Calculated properties

AgCdAlTe3 in Cm / r2SCAN+rVV10 / magnetic moment per formula unit 0.00 μB
Cs3(SO4)F in P-43m / HSE06 hybrid DFT / magnetic moment per formula unit 0.00 μB
CsSbO3 in P21/m / r2SCAN meta-GGA / magnetic moment per formula unit 0.00 μB
MnPdPt3Ni3 in P4mm / r2SCAN meta-GGA (remark: another spin order may be lower) / magnetic moment per formula unit 7.04 μB
Zn3Al2Te6 in R3 / HSEsol / magnetic moment per formula unit 0.00 μB
Na2BaTe2 in P-3m1 / r2SCAN meta-GGA / magnetic moment per formula unit 0.00 μB
CaYAu2 in Fm-3m / GGA-PBE / magnetic moment per formula unit 0.00 μB
SrNbO3 in Pnma / r2SCAN meta-GGA / magnetic moment per formula unit 0.00 μB
NaBaAu in P-62m / GGA-PBE / magnetic moment per formula unit 0.00 μB
TiRu4Si3 in Im-3m / r2SCAN meta-GGA / magnetic moment per formula unit 0.00 μB
BiMg2VO6 in Pnma / r2SCAN meta-GGA / magnetic moment per formula unit 0.00 μB
triclinic copper tungstate / HSE06 hybrid DFT / magnetic moment per formula unit 0.00 μB
Ba8Bi2O11 in P21/c / r2SCAN meta-GGA / magnetic moment per formula unit 0.00 μB
NaOH·2H2O in Pmm2 / r2SCAN+rVV10 / magnetic moment per formula unit 0.00 μB
W2O3I4 in C2/m / HSE06+D3 / magnetic moment per formula unit 0.00 μB
(XeF2)8(PF5)(IF5)7 in I4 / r2SCAN+rVV10 / magnetic moment per formula unit 0.00 μB
Co11Si5 in Pm-3m / MS-PBEl (remark: another spin order may be lower) / magnetic moment per formula unit 11.02 μB
SnXe7I8F56 in C2/m / r2SCAN+rVV10 / magnetic moment per formula unit 0.00 μB
alpha″-Fe8N / HSE12 / magnetic moment per formula unit 22.66 μB
Sc5Pt2 in C2/c / r2SCAN meta-GGA / magnetic moment per formula unit 0.00 μB
η-Ti3N2 / r2SCAN meta-GGA / magnetic moment per formula unit 0.00 μB
CeB3 in P4/mbm / GGA-PBE / magnetic moment per formula unit 0.00 μB
TiCoB3 in Cmcm / r2SCAN meta-GGA / magnetic moment per formula unit 0.00 μB
TiNbTe4 in P2/m / r2SCAN+rVV10 / magnetic moment per formula unit 0.00 μB